{"formula": "Sc2S3", "sg": "Fddd", "case": "F on S's site, site 16e at 0.37 0.12 0.12", "xc": "r2SCAN with HSE06 band edges", "remark": "further charges may be stable", "(0/+) CTL above the VBM [eV]": 1.97, "(0/+) CTL below the CBM [eV]": 0.02}
{"formula": "TbSF", "sg": "P4/nmm", "case": "Zr at the Tb position", "xc": "HSE06", "remark": "further charges may be stable; 4f levels left out", "(0/+) CTL above the VBM [eV]": 2.15, "(0/+) CTL below the CBM [eV]": 0.02}
{"formula": "Ga4SiO8", "sg": "C2/m", "case": "Mn at the Ga position, site 4i at 0.46 0 0.28", "xc": "HSE06", "(+/2+) CTL above the VBM [eV]": 0.65, "(+/2+) CTL below the CBM [eV]": 3.94, "(0/+) CTL above the VBM [eV]": 1.47, "(0/+) CTL below the CBM [eV]": 3.12, "(−/0) CTL above the VBM [eV]": 2.46, "(−/0) CTL below the CBM [eV]": 2.14}
{"formula": "NdCuS2", "sg": "P2_1/c", "case": "Mg at the Cu position", "xc": "HSE06", "remark": "4f levels left out", "(0/+) CTL above the VBM [eV]": 2.05, "(0/+) CTL below the CBM [eV]": 0.02}
{"formula": "wurtzite AlAs", "case": "Al self-interstitial", "xc": "r2SCAN with HSE06 band edges", "remark": "further charges may be stable", "(+/2+) CTL above the VBM [eV]": 0.60, "(+/2+) CTL below the CBM [eV]": 1.79, "(0/+) CTL above the VBM [eV]": 2.35, "(0/+) CTL below the CBM [eV]": 0.04}
{"formula": "Ca6Sb2AsP", "sg": "P2_1/c", "case": "P monovacancy", "xc": "r2SCAN+rVV10 with HSE06 band edges", "remark": "further charges may be stable", "(2+/3+) CTL above the VBM [eV]": 0.00, "(2+/3+) CTL below the CBM [eV]": 1.69, "(+/2+) CTL above the VBM [eV]": 0.77, "(+/2+) CTL below the CBM [eV]": 0.92}
{"formula": "amorphous Si–N–O (40 at.% Si, 40 at.% N and 20 at.% O)", "case": "Te at the Si position, mean over sites", "xc": "r2SCAN", "remark": "the same calculation in HSE06 failed its lab check in oxides; a learned potential made the glass", "(+/2+) CTL above the VBM [eV]": -0.72, "(0/+) CTL above the VBM [eV]": -0.15, "(−/0) CTL above the VBM [eV]": 2.40, "(0/2+) CTL above the VBM [eV]": -0.44}
{"formula": "CaF2", "sg": "Fm-3m", "case": "Cl on F's site", "xc": "HSE06", "(0/2+) CTL above the VBM [eV]": 1.71, "(0/2+) CTL below the CBM [eV]": 7.73}
{"formula": "InS", "sg": "R3m", "case": "F at the S position, site 3a at 0 0 0.29", "xc": "HSE06", "(−/+) CTL above the VBM [eV]": 1.30, "(−/+) CTL below the CBM [eV]": 0.35}
{"formula": "Ag2InAlSe4", "sg": "I-4", "case": "Se monovacancy", "xc": "r2SCAN+rVV10 with HSE06 band edges", "(0/2+) CTL above the VBM [eV]": 0.40, "(0/2+) CTL below the CBM [eV]": 1.21, "(−/0) CTL above the VBM [eV]": 1.50, "(−/0) CTL below the CBM [eV]": 0.11}
{"formula": "chalcopyrite CdSiAs2", "case": "Si self-interstitial", "xc": "r2SCAN with HSE06 band edges", "(+/2+) CTL above the VBM [eV]": 0.35, "(+/2+) CTL below the CBM [eV]": 1.08, "(0/+) CTL above the VBM [eV]": 0.73, "(0/+) CTL below the CBM [eV]": 0.69}
{"formula": "LaMg2NbN4", "sg": "Pmn2_1", "case": "C at the N position, site 2a at 0 0.14 0.53", "xc": "r2SCAN with HSE06 band edges", "(−/0) CTL above the VBM [eV]": 1.49, "(−/0) CTL below the CBM [eV]": 2.02}
{"formula": "Cd2(SO4)(OH)2", "sg": "C2/c", "case": "O monovacancy, site 8f at 0.18 0.13 0.8", "xc": "HSE06", "remark": "further charges may be stable", "(0/2+) CTL above the VBM [eV]": 2.29, "(0/2+) CTL below the CBM [eV]": 2.29}
{"formula": "4H-SiC", "case": "Si monovacancy, site 2a at 0 0 0", "xc": "r2SCAN with HSE06 band edges", "(+/2+) CTL above the VBM [eV]": 1.43, "(+/2+) CTL below the CBM [eV]": 1.72, "(2−/−) CTL above the VBM [eV]": 2.52, "(2−/−) CTL below the CBM [eV]": 0.62, "(3−/2−) CTL above the VBM [eV]": 2.90, "(3−/2−) CTL below the CBM [eV]": 0.24}
{"formula": "full-Heusler Ru2TiSn", "case": "Sb at the Sn position", "xc": "r2SCAN with HSE06 band edges", "remark": "further charges may be stable", "(0/+) CTL above the VBM [eV]": 0.67, "(0/+) CTL below the CBM [eV]": 0.00}
{"formula": "HfZrO4", "sg": "Pc", "case": "Ga at the Hf position paired with Ta at the Hf position, an ordered alloy", "xc": "r2SCAN", "remark": "some electrons of Ga_Hf–Ta_Hf(-4) may be the host's own; the host may rearrange around Ga_Hf–Ta_Hf(-4)", "(4−/2−) CTL above the VBM [eV]": 4.47}
{"formula": "Cu2O", "sg": "Pn-3m", "case": "Zn on Cu's site next to Zn on Cu's site", "xc": "r2SCAN", "remark": "the host may rearrange around Zn_Cu–Zn_Cu(-1)", "(−/0) CTL above the VBM [eV]": 0.86}
{"formula": "K2MgH4", "sg": "I4/mmm", "case": "Al at the Mg position", "xc": "r2SCAN with HSE06 band edges", "(0/+) CTL above the VBM [eV]": 4.14, "(0/+) CTL below the CBM [eV]": 0.37}
{"formula": "Ag4CdSi2S7", "sg": "Cc", "case": "S on Si's site, site 4a at 0.14 0.19 0.72", "xc": "r2SCAN with HSE06 band edges", "remark": "further charges may be stable", "(2−/0) CTL above the VBM [eV]": 1.48, "(2−/0) CTL below the CBM [eV]": 0.90}
{"formula": "RbBS3", "sg": "P2_1/c", "case": "Br at the S position, site 4e at 0.06 0.7 0.87", "xc": "r2SCAN with HSE06 band edges", "remark": "further charges may be stable", "(−/+) CTL above the VBM [eV]": 1.44, "(−/+) CTL below the CBM [eV]": 2.03}
{"formula": "Na5Pr4Si4O16F", "sg": "I-4", "case": "P on Si's site", "xc": "DD-RSH-CAM", "remark": "4f levels left out", "(−/+) CTL above the VBM [eV]": 7.02, "(−/+) CTL below the CBM [eV]": 1.32}
{"formula": "CuZn2AlS4", "sg": "I-42m", "case": "Mg at the Cu position", "xc": "HSE06", "(0/+) CTL above the VBM [eV]": 3.04, "(0/+) CTL below the CBM [eV]": 0.04, "(−/0) CTL above the VBM [eV]": 3.07, "(−/0) CTL below the CBM [eV]": 0.01}
{"formula": "Al4(P2S6)3", "sg": "C2", "case": "Al monovacancy, site 2a at 0 0.35 0", "xc": "r2SCAN+rVV10 with HSE06 band edges", "(3−/2−) CTL above the VBM [eV]": 1.48, "(3−/2−) CTL below the CBM [eV]": 1.72}
{"formula": "monoclinic Dy2O3", "case": "O self-interstitial", "xc": "DD-RSH-CAM", "remark": "4f levels left out", "(0/+) CTL above the VBM [eV]": 0.75, "(0/+) CTL below the CBM [eV]": 6.08, "(2−/0) CTL above the VBM [eV]": 3.39, "(2−/0) CTL below the CBM [eV]": 3.44}